Computed values

| Formula | Space group | Theory | Average volume per atom [A^3/atom] |
|---|---|---|---|
| CaIr<sub>2</sub>La | Fm-3m | HSE | 21 |